Computed values

compound; space group; functional; calculated band gap E_g [eV]
Ca2SnTe3; Immm; DFT-HSE06; 1.6
tetragonal Am2O7SrTi2; #139; DFT-HSE06; 0.7
Ba2MgN6Ge6O6; R-3; HSE12s; 4.1
tetragonal LiMnP; #129; DFT-HSE06; 1.4